K2CdSb2 (C2/m)
functional: r²SCAN+rVV10
interband ε2 (0.5 eV): 3.5
interband ε2 (0.75 eV): 3.6
interband ε2 (1 eV): 4.3
interband ε2 (1.25 eV): 4.5
interband ε2 (1.5 eV): 6.8
interband ε2 (2 eV): 7.3

filled skutterudite Ru₄ThP₁₂, (211) face, outermost layer P, subsurface ThRu (out of ThRu₂) and P, from the bulk band edges
functional: r²SCAN
surface ionization energy: 4.11 eV

GaAlF6 (R-3)
functional: r²SCAN with HSE06 band edges
remark: only lower bounds
p type limit above valence band: 0.26 eV
n type limit below conduction band: 0.03 eV

scheelite-type PbWO4 (I41/a)
functional: PBE+U
elastic constant C33: 85.4 GPa
elastic constant C44: 21.6 GPa
elastic constant C66: 33.8 GPa

In₄Sn₃O₁₂(001) [P1̄] covered by Au(100) [Fm3̄m]
functional: r²SCAN+rVV10
remark: this method failed a lab check: work of separation
work of separation: 1.12 J/m²

Wadsley–Roth VNb₉O₂₅, electrons
functional: HSE06+SOC
highest power factor over relaxation time (300 K): 6.4 ×10¹⁰ W/(m K² s)
highest power factor over relaxation time (600 K): 9.1 ×10¹⁰ W/(m K² s)
highest power factor over relaxation time (900 K): 12 ×10¹⁰ W/(m K² s)

Pd₄NbTa (Pmmm, no. 47)
functional: r²SCAN
wavelength (dip in reflectance): 520 nm
reflectance (dip in reflectance): 50 %

AlCr₄Hf (F4̄3m, no. 216)
functional: r²SCAN
nearest neighbours (Cr–Cr): 2.52 Å
nearest neighbours (Cr–Al): 2.97 Å
nearest neighbours (Hf–Cr): 2.97 Å

triiron tetraoxide (Imma, no. 74)
functional: r²SCAN
magnetisation: 0.64 T
spin polarisation at Fermi level: -100 %
expt.: Fe3O4 (Fd-3m): saturation magnetisation 0.603 T (bulk value)

ZnIr₂Mn (Fm3̄m, no. 225)
functional: r²SCAN
bulk modulus: 232 GPa

Tl₂PdSr (Cmcm, no. 63)
functional: r²SCAN
remark: metallic, and in good metals electrons carry most of the heat
bulk over shear modulus: 4.12
longitudinal sound speed: 2.49 km/s
transverse sound speed: 1.07 km/s
mean sound speed: 1.21 km/s
Debye temperature: 121 K
minimum lattice thermal conductivity: 0.29 W/(m K)

La₅Sb₄As (I4/mmm, no. 139)
functional: r²SCAN+rVV10
interband ε2 (0.5 eV): 7.1
interband ε2 (0.75 eV): 11
interband ε2 (1 eV): 11
interband ε2 (1.25 eV): 11
interband ε2 (1.5 eV): 11
interband ε2 (2 eV): 8.6